DFT results

r2SCAN+U+rVV10 gives Tl2Ni(SeO3)2 [C2/m, monoclinic] a magnetic moment per formula unit of 0.00 μB.

r2SCAN meta-GGA predicts that FeIr [Pm-3m, cubic] has a magnetic moment per formula unit of 0.00 μB.

HSE06 hybrid DFT gives CoCu8 [Immm, orthorhombic] (remark: another spin order may be lower) a magnetic moment per formula unit of 1.95 μB.

PBE+U gives Co2Sb2O7 pyrochlore a magnetic moment per formula unit of 0.00 μB.

r2SCAN+U gives Cu16MgCd7O32 [I-4, tetragonal] a magnetic moment per formula unit of 0.00 μB.

r2SCAN+rVV10 predicts that Ca3Ge2Cl12 [C2/m, monoclinic] has a magnetic moment per formula unit of 0.00 μB.

r2SCAN meta-GGA gives Ni3Cd2S2 [R-3m] a magnetic moment per formula unit of 0.00 μB.

r2SCAN+rVV10 predicts that Cu2CdSnTe2S2 [Fmm2] has a magnetic moment per formula unit of 0.00 μB.

GGA-PBEsol predicts that CaThNi4 [F-43m, cubic] has a magnetic moment per formula unit of 0.00 μB.

GGA-PBEsol predicts that Zr2CuZn2Al [C2/m, monoclinic] has a magnetic moment per formula unit of 1.4 μB.

PBE+U predicts that EuNb6Sn4Ge [R-3m, rhombohedral] (remark: another spin order may be lower) has a magnetic moment per formula unit of 6.94 μB.

r2SCAN meta-GGA gives Ir2Cu3 [P4/nmm, tetragonal] a magnetic moment per formula unit of 0.00 μB.